1. ThCr2Si2-type LaCo2P2: r2SCAN meta-GGA conventional cell volume 159.5 Å³, number of formula units Z 2
2. trigonal Hf3ZrS7Se in P3m1: r2SCAN+D3(BJ) cell volume (12 atoms) 271.9 Å³
3. rhombohedral CdHg3ZnS5 in R3m: SCAN+rVV10 unit cell volume (hexagonal axes) 722.1 Å³, number of formula units Z 3
4. perovskite lanthanum yttrium oxide: PET-OMAD-S (machine-learned potential) cell volume (Z = 4) 304.3 Å³, volume per atom 15.22 Å³